Q: What does r²SCAN with HSE06 band edges give for Fe_{Cu} in monoclinic Cu1 S1 Te1 Y1 (P2_1/c, monoclinic) (remark: further charges may be stable)?
A: The emission width at 300 K (hole capture at charge 0) is 0.22 eV.

Q: What does r²SCAN+rVV10 with HSE06 band edges give for O_{S} in alpha-La2S3 (crystallographic site 4c, frac. coords. [0.01, 0.25, 0.39])?
A: The emission width at 300 K (electron capture at charge +1) is 0.49 eV.

Q: What does r²SCAN with HSE06 band edges give for Na_{Ca} in rhombohedral C1 Ca1 N2 (R-3m, rhombohedral) (remark: further charges may be stable)?
A: The emission width at 300 K (electron capture at charge 0) is 0.55 eV.

Task: estimate the r²SCAN with HSE06 band edges result for interstitial Cu in orthorhombic YF3 (Pnma) (remark: further charges may be stable).
Answer: emission width at 300 K (electron capture at charge +2) 0.85 eV

Task: estimate the r²SCAN with HSE06 band edges result for v_{V} in alpha-Mg2V2O7 (P2_1/c, monoclinic) (crystallographic site 4e, x/a = 0.36, y/b = 0.74, z/c = 0.03) (remark: further charges may be stable).
Answer: emission width at 300 K (hole capture at charge -1) 0.75 eV

Q: What does r²SCAN+rVV10 with HSE06 band edges give for N on O's site in O1-NiO2 (P-3m1)?
A: The emission width at 300 K (hole capture at charge -1) is 0.26 eV.

Task: estimate the r²SCAN with HSE06 band edges result for Zn_{i} in triclinic Ba1 O7 P2 Zn1 (P-1, triclinic) (remark: further charges may be stable).
Answer: emission width at 300 K (hole capture at charge 0) 0.74 eV

Task: estimate the r²SCAN+rVV10 with HSE06 band edges result for Li_{i} in monoclinic O5 Pd1 Se2 (C2/c, monoclinic) (remark: further charges may be stable).
Answer: emission width at 300 K (hole capture at charge 0) 0.50 eV

Task: estimate the r²SCAN with HSE06 band edges result for Se_{O} in orthorhombic Hf1 O2 (Pca2_1, orthorhombic) (on the 4a site, fractional coordinates 0.13, 0.43, 0.36) (remark: further charges may be stable).
Answer: emission width at 300 K (electron capture at charge +2) 0.96 eV

Task: estimate the r²SCAN with HSE06 band edges result for N_{Te} in tetragonal La2 O2 Te1 (I4/mmm, tetragonal).
Answer: emission width at 300 K (hole capture at charge -1) 0.50 eV

Q: What does DD-RSH-CAM give for V_{O} in rhombohedral In6 O12 W1 (R-3, rhombohedral) (on the 18f position with (x, y, z) = (0.02, 0.18, 0.88)) (remark: further charges may be stable)?
A: The emission width at 300 K (hole capture at charge +1) is 0.75 eV.

Q: What does DFT-HSE06 give for Ti_{i} in zinc-blende CdS (F-43m, cubic)?
A: The emission width at 300 K (hole capture at charge +2) is 0.47 eV.